Computed values

rhodium aluminide [P4/mmm] / GGA-PBEsol / conventional cell volume: 26.27 Å³ / number of formula units Z: 1
Ag3Sr7 [P63mc] / r²SCAN / conventional cell volume (20 atoms): 813.8 Å³
Pd7Mn3 [C2/m] / r²SCAN / conventional cell volume (Z = 2): 297.2 Å³
Mo2ZrS8 [P-3m1] / DFT-LDA / conventional cell volume: 256.5 Å³ / number of atoms in the cell: 11
Zn2SSe [F-43m] / PET-MAD-S 1.6 (machine-learned potential) / conventional cell volume: 1352 Å³ / number of formula units Z: 16 / volume per atom: 21.13 Å³
HgZn2S3 [P1] / r²SCAN / conventional cell volume: 235.7 Å³ / number of atoms in the cell: 12
InNa7O4 [Cmmm] / MACE-MPA-0 (machine-learned potential) / conventional cell volume (24 atoms): 436.4 Å³
FeSi3 [P21/m] / r²SCAN / conventional cell volume: 109.0 Å³ / number of atoms in the cell: 8